Calculated properties

AuBiSeS (R3m) by r²SCAN+rVV10 => E$_{hull}$ 126 meV atom⁻¹, E$_{coh}$ 3.21 eV per atom, ρ 7.21 g/cm³, formation energy with SOC -0.088 eV per atom
C$_{20}$H$_{22}$F$_6$S$_2$Sb (P$\bar{1}$) by r²SCAN+rVV10 shifted to the HSE06 gap => n$_∞$ 1.83, optical dielectric constant 3.34, refractive index n (λ = 589 nm) 2.05, Δn(λ → ∞) 0.537
CrTaTi (C2) by DFT-r2SCAN => net spin moment 0.02 μB/atom
BeCd$_3$Te$_4$ (P$\bar{4}$3m), interstitial H atom (H$_{i}$) by r²SCAN+rVV10 with HSE06 band edges => trap level E$_t$ − E$_v$ (-1/+1) 0.87 eV, trap depth E$_c$ − E$_t$ (-1/+1) 1.23 eV